Computed values

Calculations on Rb2CuZnF6 (space group #139) with HSE06 yield a computed minimum direct energy gap of 4.66 eV.